According to r²SCAN+rVV10, ZnYLiPo$_3$ [No. 36] has a m$_e$* of 0.53 m₀. According to DFT-PBE, Li$_8$H$_6$O$_6$BrCl [No. 6] has a m$_e$* of 0.58 m₀. At the SCAN level, ordered Sc$_{0.5}$In$_{0.5}$N [No. 123] (at 3 GPa) shows a m$_e$* of 0.14 m₀. According to revPBE+D3(BJ), AlGa$_2$As$_3$ [No. 119] (+2.25% uniaxial strain along [100]) has a m$_e$* of 0.05 m₀. According to DFT-PBEsol, ordered Ga$_{0.5}$Al$_{1.5}$O$_3$ [No. 146] (+3% shear strain between [11-20] and [1-100]) has a m$_e$* of 0.38 m₀. At the PBE+D3(BJ) level, rock-salt BaS (-1% biaxial strain in the (001) plane) (remark: doubtful) shows a m$_e$* of 0.42 m₀. At the DFT-PBEsol level, GaBAs$_2$ [No. 160] (-1.5% uniaxial strain along [0001]) (remark: doubtful: the gap is so narrow that the bands may be inverted) shows a m$_e$* of 0.14 m₀. At the DFT-r2SCAN level, ordered Si$_{0.5}$Ge$_{0.5}$ [No. 187] shows a m$_e$* of 0.40 m₀.